Compound	Symmetry	Method	Result
tetragonal PtPdMg₄	No. 97	r2SCAN meta-GGA	unit cell volume (Z = 2) 224.8 Å³
NiPdIn4	P4/mmm	PET-OMat-S (machine-learned potential)	unit cell volume 128.1 Å³; number of atoms in the cell 6
Ta5Ga3	I4/mcm	r2SCAN meta-GGA	unit cell volume (Z = 4) 530.9 Å³; volume per atom 16.59 Å³
tetragonal SnTiS₄	No. 115	DFT (PBE)	unit cell volume 125.3 Å³; number of formula units Z 1
monoclinic InScAgNaO₄	No. 11	r2SCAN meta-GGA	unit cell volume 210.2 Å³; number of formula units Z 2
tetragonal In₅P₃As₂	No. 119	PET-OMat-S (machine-learned potential)	unit cell volume (20 atoms) 553.8 Å³; volume per atom 27.69 Å³
monoclinic Y₂Si₂Se₇	No. 12	MACE-MPA-0 (machine-learned potential)	unit cell volume 645.7 Å³; number of formula units Z 2
monoclinic Bi₂Al₂In₃	No. 12	DFT (PBEsol)	unit cell volume (14 atoms) 356.5 Å³